{"formula": "K2NpPuTe4", "sg": "P2/m", "xc": "r²SCAN+rVV10", "unit cell volume (Z = 1) [Å³]": 297.4}
{"formula": "Rb2LiRuH6", "sg": "P-3m1, no. 164", "xc": "DFT-r2SCAN", "unit cell volume (10 atoms) [Å³]": 155.6, "volume per atom [Å³]": 15.56}
{"formula": "Pt2RhAl", "sg": "P4/mmm, no. 123", "xc": "DFT-PBEsol", "unit cell volume (4 atoms) [Å³]": 56.70}
{"formula": "MgCu3Al9", "sg": "C2/m", "xc": "DFT-r2SCAN", "unit cell volume [Å³]": 400.4, "number of formula units Z": 2, "volume per atom [Å³]": 15.40}
{"formula": "MgSn2F6", "sg": "Fm-3m, no. 225", "xc": "r²SCAN+rVV10", "unit cell volume [Å³]": 458.6, "number of formula units Z": 4}
{"formula": "wurtzite GaN", "sg": "P63mc", "xc": "DFT-r2SCAN", "unit cell volume (Z = 2) [Å³]": 45.48, "volume per atom [Å³]": 11.37}
{"formula": "La2Cd9Bi8", "sg": "Pm", "xc": "DFT-r2SCAN", "unit cell volume (Z = 1) [Å³]": 626.2}
{"formula": "Ruddlesden-Popper Ba2ZrO4", "xc": "rigid-ion Morse (force field)", "unit cell volume [Å³]": 238.5, "number of atoms in the cell": 14}
{"formula": "CuPt-ordered InGaP2", "sg": "R3m, no. 160", "xc": "GFN1-xTB (tight binding)", "unit cell volume (hexagonal axes) [Å³]": 289.4, "number of atoms in the cell": 12}
{"formula": "PbZn4Te3Se2", "sg": "C2/m", "xc": "DFT-r2SCAN", "unit cell volume (Z = 2) [Å³]": 473.6}
{"formula": "TaRu3", "sg": "Pm-3m, no. 221", "xc": "DFT (LDA)", "unit cell volume (4 atoms) [Å³]": 56.03}
{"formula": "IrNi", "sg": "Pmmn", "xc": "r²SCAN+rVV10", "unit cell volume (Z = 2) [Å³]": 49.46}
{"formula": "B2 YZn", "sg": "Pm-3m", "xc": "DFT-r2SCAN", "unit cell volume (Z = 1) [Å³]": 45.34, "volume per atom [Å³]": 22.67}
{"formula": "B2NAs", "sg": "R3m, no. 160", "xc": "DFT-PBE", "unit cell volume (hexagonal axes) [Å³]": 119.0, "number of formula units Z": 3}
{"formula": "Ta5Pt", "sg": "Cmmm, no. 65", "xc": "DFT-r2SCAN", "unit cell volume [Å³]": 208.9, "number of formula units Z": 2}
{"formula": "Mg3AlCd3", "sg": "Cm, no. 8", "xc": "DFT (LDA)", "unit cell volume (Z = 2) [Å³]": 275.4, "volume per atom [Å³]": 19.67}
{"formula": "Mg3Si2GeN6", "sg": "P31m, no. 157", "xc": "DFT-r2SCAN", "unit cell volume [Å³]": 133.9, "number of atoms in the cell": 12}
{"formula": "TaPd2Zn", "sg": "P4/mmm, no. 123", "xc": "HISS", "unit cell volume (Z = 1) [Å³]": 59.87, "volume per atom [Å³]": 14.97}
{"formula": "SrAl2SnO6", "sg": "R-3", "xc": "DFT-r2SCAN", "unit cell volume (hexagonal axes, 30 atoms) [Å³]": 398.5}
{"formula": "Ta3Te", "sg": "C2/m, no. 12", "xc": "DFT-r2SCAN", "unit cell volume [Å³]": 717.4, "number of formula units Z": 8}
{"formula": "Ca2P2S6", "sg": "P21/c, no. 14", "xc": "DFT-r2SCAN", "unit cell volume [Å³]": 443.8, "number of formula units Z": 2, "volume per atom [Å³]": 22.19}
{"formula": "OsTcI4Cl2", "sg": "C2/m", "xc": "r²SCAN+rVV10", "unit cell volume (Z = 2) [Å³]": 490.4, "volume per atom [Å³]": 30.65}
{"formula": "CoTaTe", "sg": "P4/nmm, no. 129", "xc": "r²SCAN+rVV10", "unit cell volume [Å³]": 119.0, "number of formula units Z": 2, "volume per atom [Å³]": 19.83}
{"formula": "GeTe", "sg": "P3m1, no. 156", "xc": "r²SCAN+rVV10", "unit cell volume [Å³]": 61.75, "number of formula units Z": 1, "volume per atom [Å³]": 30.88}
{"formula": "WMo3Te8", "sg": "Pmm2, no. 25", "xc": "rev-vdW-DF2", "unit cell volume (12 atoms) [Å³]": 304.6}
{"formula": "Ba2Mg6CuZn", "sg": "Fm-3m", "xc": "DFT-r2SCAN", "unit cell volume [Å³]": 1113, "number of formula units Z": 4, "volume per atom [Å³]": 27.82}
{"formula": "LiAsF6", "sg": "Fm-3m", "xc": "PET-MAD-S 1.6 (machine-learned potential)", "unit cell volume (Z = 4) [Å³]": 422.4}
{"formula": "Ba3Lu2Se6", "sg": "I4/mmm, no. 139", "xc": "DFT-r2SCAN", "unit cell volume [Å³]": 729.0, "number of formula units Z": 2, "volume per atom [Å³]": 33.14}
{"formula": "Bi2Ge4Se5S2", "sg": "Cm, no. 8", "xc": "r²SCAN+D4", "unit cell volume [Å³]": 642.2, "number of atoms in the cell": 26, "volume per atom [Å³]": 24.70}
{"formula": "PtAu3Ga2", "sg": "Cmc21", "xc": "DFT-r2SCAN", "unit cell volume (24 atoms) [Å³]": 406.1, "volume per atom [Å³]": 16.92}
{"formula": "MoMn3Pd12", "sg": "P4/mmm, no. 123", "xc": "DFT-r2SCAN", "unit cell volume [Å³]": 238.5, "number of atoms in the cell": 16, "volume per atom [Å³]": 14.91}
{"formula": "Ge2As2STe4", "sg": "Cm", "xc": "DFT-PBE", "unit cell volume (Z = 2) [Å³]": 521.3, "volume per atom [Å³]": 28.96}